Calculated properties

| Compound | Method | Remark | Result |
|---|---|---|---|
| Fm-3m DyH2(110) on Fm-3m CoSi2(110), fit 4 | r2SCAN+rVV10 | - | work of separation 2.66 J/m²; shortest distance across 1.68 Å; contact potential -3.16 eV |
| Pd (111) with a Nb (100) overlayer, fit 2 | r2SCAN+rVV10 | - | work of separation 4.76 J/m²; shortest distance across 2.51 Å; contact potential -1.69 eV |
| SnO2 (110) with a CaCl2 (100) overlayer | r2SCAN+rVV10 | - | work of separation 1.14 J/m²; shortest distance across 2.21 Å; interface dipole 0.186 eV |
| tetragonal BaTiO3 (100) with a HoNiSb (100) overlayer | r2SCAN+rVV10 | - | work of separation 1.68 J/m²; shortest distance across 1.80 Å; interface dipole -0.283 eV |
| P-3m1 SnSe2(0001) on R-3m RbYS2(11-20) | r2SCAN+rVV10 | - | work of separation 0.33 J/m²; shortest distance across 3.18 Å; interface dipole 0.88 eV |
| MgO (100) with a SrMg (100) overlayer | r2SCAN+rVV10 | this method failed a lab check: work of separation | work of separation 0.781 J/m² |
| Y3GaO6 (110) with a SrBi2O4 (100) overlayer | r2SCAN+rVV10 | - | work of separation 0.54 J/m²; shortest distance across 2.44 Å; interface dipole -0.45 eV |
| Na2HgO2 (001) with a CaO (100) overlayer | r2SCAN+rVV10 | - | work of separation 1.25 J/m²; shortest distance across 2.26 Å; interface dipole 1.31 eV |